Computed values

| Crystal | Space group | System | Theory | Average surface energy [J/m²] | Average isotropic surface stress (positive = tensile) [N/m] |
|---|---|---|---|---|---|
| Co2NbGa | Fm-3m | (100) surface, ending in 2 Co over NbGa and, on the other side, ending in NbGa over 2 Co | r2SCAN meta-GGA | 2.81 | 3.6 |